Calculated properties

Formula & Space group & Theory & Result \\
\hline
Ca2RuO5 & P-1 & DFT-r2SCAN & unit-cell volume 249.3 Å³; number of atoms in the cell 16 \\
PbSbAsO6 & #149 & DFT-PBEsol & unit-cell volume 123.7 Å³; number of formula units Z 1 \\
copper & - & r2SCAN+D3(BJ) & conventional cell volume 44.68 Å³; number of atoms in the cell 4 \\
IrF6 & Im-3m & DFT-PBE & cell volume V (14 atoms) 313.6 Å³ \\
MgBe2ZnSeS3 & #8 & PET-OMat-S (machine-learned potential) & unit cell volume 297.7 Å³; number of atoms in the cell 16 \\
orthorhombic Ag2SO4 & Fddd & r2SCAN+rVV10 & unit cell volume 749.3 Å³; number of atoms in the cell 56; volume per atom 13.38 Å³ \\
CuSbF2Cl2 & #31 & SevenNet-l3i5+D3(BJ) (machine-learned potential) & unit cell volume (12 atoms) 221.3 Å³ \\
Ca2Fe2OS2F2 & #139 & DFT-HSE06 & unit cell volume 273.3 Å³; number of formula units Z 2 \\